First-principles data

Compound	Symmetry	Functional	Result
HfTiZr6	Cmmm	GGA-PBEsol	unit cell volume 340.2 Å³; number of formula units Z 2
YTaO4 (yttrium orthotantalate)	P-4m2	GGA-PBE	unit cell volume 69.78 Å³; number of formula units Z 1
WHfSe2Te2	P-6m2	PBE+D3(BJ)	unit cell volume 137.1 Å³; number of atoms in the cell 6
AuPAs	P3m1	SevenNet-l3i5 (machine-learned potential)	unit cell volume 56.51 Å³; number of atoms in the cell 3
MgPd2Sn	Fm-3m	GGA-PBEsol	unit cell volume (16 atoms) 263.3 Å³
CsPbSb	P6_3mc	PBEsol+D3(BJ)	unit cell volume 236.2 Å³; number of atoms in the cell 6
Sb2NbAsO10	Amm2	DFT-LDA	unit cell volume 423.3 Å³; number of formula units Z 2; volume per atom 15.12 Å³
YPd5Ge	P4/mmm	HSE06 hybrid DFT	unit cell volume 117.3 Å³; number of atoms in the cell 7; volume per atom 16.76 Å³